Ni5GaBi (space group P4/mmm) | r2SCAN meta-GGA | energy above hull: 106 meV/atom | cohesive energy: 4.11 eV/atom | states at Fermi level: 0.50 per eV per atom | unenhanced Sommerfeld coefficient: 8.26 mJ/(mol K²) | density: 10.1 g/cm³ | formation energy with spin-orbit coupling: -0.034 eV/atom
La4AgZn (space group P4/mmm) | r2SCAN meta-GGA | energy above hull: 2 meV/atom | cohesive energy: 3.55 eV/atom | states at Fermi level: 0.86 per eV per atom | unenhanced Sommerfeld coefficient: 12.12 mJ/(mol K²) | density: 6.52 g/cm³